Simulation summary

Formula, Space group, Functional, Remark, Result
MnPt4Ni3, I4/mmm, PET-OMat-S (machine-learned potential), -, volume of the conventional unit cell (16 atoms) 217.1 Å³
TiMoCo6, P-6m2, PBEsol, -, unit cell volume (Z = 1) 87.90 Å³; volume per atom 10.99 Å³
monoclinic In₂STe₂, No. 8, r2SCAN-L, -, unit-cell volume (10 atoms) 339.3 Å³
Cd2Ge, Fm-3m, HSE06, -, volume of the conventional unit cell (12 atoms) 282.2 Å³; volume per atom 23.52 Å³
tetragonal InBi, No. 129, PBEsol, doubtful: it relaxed to a cell whose proportions differ from the given one's by over 8%, conventional cell volume (Z = 2) 117.2 Å³; volume per atom 29.29 Å³
monoclinic CdSr₃CaO₅, No. 8, SevenNet-l3i5 (machine-learned potential), -, unit-cell volume (20 atoms) 323.1 Å³; volume per atom 16.16 Å³
tetragonal Ca₄Cr₆CoO₁₆, No. 119, PBE+U, -, unit cell volume 823.5 Å³; number of atoms in the cell 54
hexagonal Ta₄Cu₃, No. 191, r²SCAN, -, volume of the unit cell (7 atoms) 106.0 Å³
cubic Na₃PS₄, No. 217, optB86b-vdW, -, conventional cell volume 334.2 Å³; number of formula units Z 2
tetragonal Sc₂NbVSi₂, No. 115, HSE03, doubtful, unit cell volume (6 atoms) 105.9 Å³
tetragonal Rb₂CaCl₂I₂, No. 139, PET-MAD-S 1.6 (machine-learned potential), -, volume of the unit cell (Z = 2) 538.2 Å³; volume per atom 38.44 Å³
monoclinic ScBN₂, No. 12, PBE, -, unit cell volume 150.3 Å³; number of atoms in the cell 16; volume per atom 9.396 Å³
trigonal Ni₂BeAlAs, No. 156, r²SCAN, -, volume of the conventional unit cell (5 atoms) 61.35 Å³; volume per atom 12.27 Å³
tetragonal RhPdZnGe, No. 99, BEEF-vdW, -, unit cell volume 59.55 Å³; number of formula units Z 1
monoclinic PtNi₃GeSi₃, No. 6, MACE-MPA-0 (machine-learned potential), -, unit cell volume 106.5 Å³; number of atoms in the cell 8
orthorhombic ZrCoGa₄, No. 63, PBE, -, volume of the conventional unit cell 385.9 Å³; number of atoms in the cell 24
tetragonal SrB₂C₂, No. 140, PET-MAD-S 1.6 (machine-learned potential), -, volume of the unit cell 235.8 Å³; number of formula units Z 4
monoclinic HfIr₂, No. 12, r²SCAN, -, unit cell volume 192.4 Å³; number of atoms in the cell 12
monoclinic Zr₅N₂, No. 12, r²SCAN, -, volume of the unit cell 485.0 Å³; number of formula units Z 4
triclinic B₂P₂H₇F₃, No. 1, r2SCAN+rVV10, -, unit cell volume 156.4 Å³; number of formula units Z 1
tetragonal Sc₂InGa₂N₅, No. 107, PET-OMAD-S (machine-learned potential), -, unit-cell volume 217.7 Å³; number of formula units Z 2
monoclinic Pt₂Ni₃Al₅, No. 10, PET-OMAD-S (machine-learned potential), -, unit cell volume (10 atoms) 128.1 Å³
monoclinic CoCu₂Ni, No. 8, PBEsol, -, unit cell volume 87.38 Å³; number of formula units Z 2
Nb5Ge3, I4/mcm, PBEsol, -, unit cell volume 521.9 Å³; number of formula units Z 4
LuRh₂ Laves phase, -, "PET-OMat (a learned potential that was trained on PBE), at its own relaxed structure and not DFT's", -, unit cell volume 415.4 Å³; number of atoms in the cell 24; volume per atom 17.31 Å³
cubic PtGe, No. 216, CHGNet 0.3.0 (machine-learned potential), -, cell volume V (Z = 4) 179.9 Å³
orthorhombic ordered Ba₀.₅Ca₀.₅HfO₃, No. 25, r²SCAN, -, unit cell volume 140.5 Å³; number of atoms in the cell 10
Sn5S2Te3, Cm, SevenNet-0 (machine-learned potential), -, unit cell volume (20 atoms) 608.9 Å³
orthorhombic Y₂GaIn₂As, No. 38, PET-MAD-S 1.6 (machine-learned potential), -, cell volume V (12 atoms) 279.1 Å³; volume per atom 23.26 Å³
Ca2PdBe3, P63/mmc, r²SCAN, -, unit cell volume (Z = 2) 202.1 Å³
Mn3Co3Sn2, P4mm, PBEsol, not the ground state, volume of the conventional unit cell 105.0 Å³; number of formula units Z 1; volume per atom 13.13 Å³
LiMnB4, Immm, r²SCAN, -, conventional cell volume (Z = 2) 95.28 Å³